First-principles data

r2SCAN meta-GGA predicts that NaLiSb2Se4 (Pmm2) has a unit cell volume of 198.4 Å³ and a number of atoms in the cell of 8.
GGA-PBEsol gives Ti3NbAl8 (Cm) a unit cell volume of 375.3 Å³, a number of atoms in the cell of 24 and a volume per atom of 15.64 Å³.
GGA-PBEsol gives La2Cu3Al4Ge (P-4m2) a cell volume of 185.1 Å³ and a number of formula units Z of 1.
r²SCAN+rVV10 predicts that AlSi2O5F (P-1) has a unit cell volume (Z = 2) of 204.5 Å³.
r²SCAN+rVV10 predicts that Y4N2Te3 (Pnna) has a cell volume (36 atoms) of 925.2 Å³.
r2SCAN meta-GGA gives BaCaAuSi3 (Fmmm) a unit cell volume of 1151 Å³, a number of formula units Z of 8 and a volume per atom of 23.97 Å³.
GGA-PBEsol predicts that LiOsGe2O6 (Fm-3m) has a unit cell volume of 437.2 Å³ and a number of formula units Z of 4.
r²SCAN+rVV10 gives CaAl2Si2O8 (P-3) a volume of the unit cell of 165.1 Å³, a number of formula units Z of 1 and a volume per atom of 12.70 Å³.
HSE06 hybrid DFT gives LaFe2Si2 (I4/mmm) a unit cell volume (Z = 2) of 160.8 Å³.
rVV10 predicts that Hg3S2Se (C2) has a unit cell volume of 311.1 Å³ and a number of formula units Z of 2.
r2SCAN meta-GGA predicts that TbCu4Hg (F-43m) has a unit cell volume (Z = 4) of 365.3 Å³.
GGA-PBEsol predicts that Hf8AlGa3S2 (P1) has a volume of the unit cell of 258.8 Å³ and a number of formula units Z of 1.
r2SCAN meta-GGA predicts that ThCo4Pb (I-4m2) has a unit cell volume of 197.3 Å³ and a number of formula units Z of 2.
r²SCAN+D3(BJ) predicts that SnPtMo2S8 (P-6m2) has a unit cell volume of 232.5 Å³ and a number of formula units Z of 1.
r2SCAN meta-GGA gives TlCu3Se2 (C2/m) a unit cell volume (24 atoms) of 472.3 Å³.
PET-OMAD-S (machine-learned potential) predicts that SrIn (P63/mmc) has a cell volume V of 317.3 Å³, a number of formula units Z of 4 and a volume per atom of 39.66 Å³.